* Ba2CdNbO6 (space group Fm-3m): DFT-r2SCAN (remark: the magnetic order is undecided) net spin moment 0.10 μB/atom
* RbLiFe2Br8 (space group C2/m): r²SCAN+U+rVV10 net spin moment 0.00 μB/atom
* Zr2TiVS8 (space group P-3m1), at 4 GPa: DFT (LDA) net spin moment 0.09 μB/atom
* La2AuSi3 (space group Fmmm, No. 69): DFT-r2SCAN net spin moment 0.00 μB/atom
* EuMo6S8 (space group P-1): DFT-r2SCAN net spin moment 0.40 μB/atom
* La2Mn3CuGe4 (space group P-4m2): DFT-r2SCAN net spin moment 0.00 μB/atom
* Ni2IrPt2 (space group C2/m, No. 12): r²SCAN+rVV10 net spin moment 0.56 μB/atom
* NbIBr2Cl (space group Immm): r²SCAN+rVV10 net spin moment 0.00 μB/atom